Computed values

Crystal, Symmetry, Theory, Result
Ag2ZrBr6, "R-3, no. 148", r2SCAN+rVV10, volume of the conventional unit cell (hexagonal axes) 764.4 Å³; number of atoms in the cell 27
Sn3Si5, Cmm2, SCAN, unit cell volume 400.3 Å³; number of formula units Z 2; volume per atom 25.02 Å³
Zr3RuAl3Si2, "P-62m, no. 189", r2SCAN, cell volume 152.3 Å³; number of atoms in the cell 9
Tm2PtO2Se2Cl2, P-3m1, vdW-DF-cx, volume of the conventional unit cell 180.3 Å³; number of atoms in the cell 9; volume per atom 20.03 Å³